Crystal  Symmetry  Method  Result
HfGeSi₄N₈  F4̄3m  PET-MAD-S 1.6+D3(BJ) (machine-learned potential)  unit cell volume 516.6 Å³; number of formula units Z 4
AlBiO4  Cmmm  PBEsol  volume of the conventional unit cell 135.2 Å³; number of formula units Z 2
YThIr2  Fm-3m  r2SCAN  cell volume (Z = 4) 344.5 Å³
Ba₂SrSn₃O₉  Cmmm  PBEsol  cell volume V (Z = 2) 414.8 Å³; volume per atom 13.83 Å³
SrTiO3  R-3c  MACE-MPA-0 (machine-learned potential)  unit cell volume (hexagonal axes, 30 atoms) 367.4 Å³; volume per atom 12.25 Å³
indium(II) chloride  Pnna  r²SCANh  volume of the unit cell (Z = 8) 763.7 Å³
rock-salt niobium(IV) carbide  -  MS-PBEl  unit-cell volume (8 atoms) 89.53 Å³
Cs₂I₃Br  C2/m  r²SCAN+rVV10  volume of the conventional unit cell 523.1 Å³; number of formula units Z 2
SbTaCl₈  P2  PBE+D3(BJ)  conventional cell volume 286.3 Å³; number of formula units Z 1
In2AlGaP3As  Amm2  LDA  volume of the conventional unit cell (16 atoms) 365.6 Å³; volume per atom 22.85 Å³
Ag₂CoAu₉  C2/m  MACE-MPA-0 (machine-learned potential)  cell volume (Z = 2) 421.1 Å³
ZnSn  Pm3̄m  r²SCAN+SOC  volume of the unit cell (Z = 1) 42.67 Å³; volume per atom 21.33 Å³
Cl  Pbca  HSE06+D3  unit-cell volume 523.1 Å³; number of atoms in the cell 16; volume per atom 32.70 Å³
GeZr₂O₆  C222  MACE-MPA-0 (machine-learned potential)  volume of the unit cell 415.2 Å³; number of atoms in the cell 18
CdZn₂S₃  R3m  MACE-MPA-0 (machine-learned potential)  cell volume V (hexagonal axes) 398.5 Å³; number of formula units Z 3
Cu3VSe4  P-43m  HSE06  conventional cell volume (8 atoms) 181.8 Å³
VW17Se36  P-6m2  HSE06+D3  unit cell volume (54 atoms) 1015 Å³
CsCu₂AuS₂  C2/m  r²SCAN+rVV10  unit cell volume 320.0 Å³; number of atoms in the cell 12
LaNiZn₄  P6̄m2  r2SCAN  unit cell volume (Z = 1) 101.7 Å³; volume per atom 16.94 Å³
MgTiRhPt  P4̄2m  PBEsol  unit-cell volume 238.6 Å³; number of atoms in the cell 16; volume per atom 14.91 Å³
Ga2Al3Sb5  I-4m2  r2SCAN  conventional cell volume (20 atoms) 584.4 Å³
LaPt₂Al₂B  P4/mmm  PBEsol  cell volume V 103.5 Å³; number of atoms in the cell 6
Li₂BeSi  F4̄3m  r2SCAN  conventional cell volume 188.3 Å³; number of atoms in the cell 16; volume per atom 11.77 Å³
W₂MoSi₆  C222  SevenNet-l3i5 (machine-learned potential)  cell volume 245.0 Å³; number of atoms in the cell 18